At the LDA level, tetragonal Nb2Ge3 (niobium germanide) (space group I4/mmm) shows a volume of 15.8 Å3/atom.
At the r2SCAN level, Li2Tl2STe3 (space group C2) (-1% biaxial strain in the (001) plane) shows a volume of 31.1 Å3/atom.
According to PET-OMat-S (machine-learned potential), rhombohedral intermetallic Pt3Cu4 (space group R3m) has a volume of 13.7 Å3/atom.
At the r2SCAN level, Fe2CoGa5 (space group P4/mmm) shows a volume of 13.3 Å3/atom.
At the HSE06 level, orthorhombic intermetallic CuPt (space group Pmma) shows a volume of 13.6 Å3/atom.
At the r2SCAN level, trigonal AlBa3Sb2O9 (space group P-3m1) shows a volume of 13.5 Å3/atom.
At the r2SCAN level, trigonal Ac2O2CN2 (space group P-3m1) shows a volume of 18.3 Å3/atom.
At the r2SCAN level, La2Pd7Al12 (space group P-6) shows a volume of 17.2 Å3/atom.
According to HSE06, rhombohedral copper(I) nitrate (CuNO3) (space group R-3c) has a volume of 10.8 Å3/atom.
At the HSE06 level, monoclinic Be2Ge2P3As (space group C2) shows a volume of 17.9 Å3/atom.
According to PBEsol, hexagonal AgCuCo2O4 (silver copper cobalt oxide) (space group P-6m2) has a volume of 10.2 Å3/atom.
According to r2SCAN, trigonal VCaSbO6 (space group P-31c) has a volume of 12.6 Å3/atom.